DFT results

When ZrVC₂ [P6₃/mmc] is calculated with DFT (PBEsol), the cell volume (8 atoms) is 84.96 Å³.

We ran DFT (PBEsol) on Ba4Zr3O10 [I4/mmm] and found that its cell volume is 524.8 Å³, its number of atoms in the cell is 34 and its volume per atom is 15.44 Å³.

When HfSiO4 [I41md] is calculated with DFT (PBEsol), the cell volume is 243.0 Å³ and the number of atoms in the cell is 24.

When ZnAl2Si4P2S [R3m] is calculated with DFT (r2SCAN), the cell volume (hexagonal axes, 30 atoms) is 608.7 Å³ and the volume per atom is 20.29 Å³.

When Cu₂TeSe₆ [P3̄1m] is calculated with hybrid DFT (HSE06), the cell volume (Z = 1) is 183.4 Å³.

When La₃Y₃Zn₃AlGa₂ [Imm2] is calculated with DFT (PBEsol), the cell volume (24 atoms) is 574.7 Å³.

We ran r²SCAN+rVV10 on heterogenite-2H (cobalt oxyhydroxide) and found that its cell volume is 60.08 Å³ and its number of atoms in the cell is 8.

We ran DFT (PBE) on Sr₂RhTaO₆ [P2₁/c] and found that its cell volume (Z = 2) is 255.6 Å³ and its volume per atom is 12.78 Å³.

When Cu₂Mn₂AsBi [P4mm] is calculated with SevenNet-l3i5 (machine-learned potential), the cell volume (Z = 1) is 100.6 Å³.

When FeIr₃Ni₂ [Cmmm] is calculated with SevenNet-0 (machine-learned potential), the cell volume (12 atoms) is 152.2 Å³.

We ran DFT (PBEsol) on Li6YLuP4 [C2/m] and found that its cell volume (24 atoms) is 367.4 Å³.

When AgSbTe2 [P4/mmm] is calculated with DFT (r2SCAN), the cell volume is 112.8 Å³ and the number of formula units Z is 1.

We ran DFT (r2SCAN) on La3Ga8 [Immm] and found that its cell volume is 486.6 Å³, its number of formula units Z is 2 and its volume per atom is 22.12 Å³.

We ran DFT (r2SCAN) on Ge₂SnSi₃C₆ [P1] and found that its cell volume is 146.0 Å³, its number of atoms in the cell is 12 and its volume per atom is 12.16 Å³.

We ran hybrid DFT (HSE06) on orthorhombic molybdenum trioxide (remark: it relaxed far from the starting structure) and found that its cell volume is 234.2 Å³ and its number of formula units Z is 4.

We ran DFT (r2SCAN) on Ag2Zn4Al3 [C2/m] and found that its cell volume is 283.1 Å³, its number of formula units Z is 2 and its volume per atom is 15.73 Å³.